{"compound": "Pb5S4Se", "space_group": "R3m", "method": "r²SCAN", "lowest optical phonon at the zone centre (negative if imaginary) [cm⁻¹]": 31.67}
{"compound": "SrPdPb₃", "space_group": "I4mm", "method": "GGA-PBEsol", "elastic constant C44 [GPa]": 3.26, "Poisson's ratio (Hill average)": 0.451}
{"compound": "Zr₂Al₄C₅", "space_group": "R3̄m", "method": "r²SCAN", "nearest neighbours (Al–C) [Å]": 1.94, "nearest neighbours (Zr–C) [Å]": 2.36}
{"compound": "In₈Sn₂O₁₅", "space_group": "C2/c", "method": "r²SCAN", "volume [Å³/atom]": 13}
{"compound": "Na₃TeF", "space_group": "Pm3̄m", "system": "under biaxial strain of -0.8% in the (001) plane", "method": "WC", "calculated smallest direct gap [eV]": 2.482}
{"compound": "Rb₂MnPdBr₆", "space_group": "Fm3̄m", "method": "r²SCAN+U+rVV10", "mean Bader charge (Rb) [e]": 0.87, "mean Bader charge (Mn) [e]": 1.36, "mean Bader charge (Pd) [e]": 0.65, "mean Bader charge (Br) [e]": -0.63}
{"compound": "Mn₃Al₄", "space_group": "Immm", "method": "r²SCAN", "mean energy of a set of vacancies [eV]": 1.49}
{"compound": "BiCrO3", "space_group": "C2/c", "method": "r²SCAN+U", "energy of formation [eV/atom]": -1.9}
{"compound": "Fr3(B12H12)Cl", "space_group": "R-3m", "method": "r²SCAN", "electrons per atom (filled shells, B 2p)": 2.4, "electrons per atom (filled shells, H 1s)": 1.0, "band centre from the valence band top (filled shells, H 1s) [eV]": -2.87, "electrons per atom (filled shells, Cl 3p)": 5.8, "band centre from the valence band top (filled shells, Cl 3p) [eV]": -0.20}
{"compound": "GaN covered by a-Al₀.₈Ca₀.₂O₁.₄", "method": "r²SCAN with hybrid band edges", "remark": "a learned potential made the glass", "hole barrier [eV]": 1.292}
{"compound": "Co(0001) on SnO2(100) (rutile structure)", "method": "r²SCAN+rVV10", "remark": "the interface didn't stay intact; this method failed a lab check: a work of adhesion's change between two substrates", "work of separation [J/m²]": 1.92, "work of adhesion (at most twice the metal's surface energy) [J/m²]": 1.92, "contact angle [degrees]": 104}
{"compound": "Li₂CdSiTe₂Se₂", "space_group": "C2", "method": "LDA", "mean electron mass [m_e]": 0.16}
{"compound": "Co₂PtNb₄Se₁₂", "space_group": "C2/m", "system": "(4 0 3̄) face, spin polarisation off", "method": "r²SCAN+rVV10", "work function [eV]": 5.4}
{"compound": "Y₂AgAu₃Zn₄", "space_group": "P4̄m2", "method": "r²SCAN", "mean Bader charge (Y) [e]": 1.81, "mean Bader charge (Ag) [e]": -0.31, "mean Bader charge (Au) [e]": -1.28, "mean Bader charge (Zn) [e]": 0.13}
{"compound": "Sr₂IrCuIn₄", "space_group": "Amm2", "method": "r²SCAN", "permittivity at 633 nm (ε1)": -2.6, "permittivity at 633 nm (ε2)": 14}
{"compound": "CaBiCr₂O₈", "space_group": "I4̄m2", "method": "r²SCAN", "net moment [μB/atom]": 0.1}